Simulation summary

crystal	case	functional	remark	activation energy for 3D migration [eV]
α-quartz silicon(IV) oxide	B interstitial migration, -1 charge state	RPA+ on r2SCAN's orbitals	The r2SCAN search in the smaller supercell gave a path whose top lies 0.4 eV above this path's highest saddle in that same cell; this method missed its lab check	2.49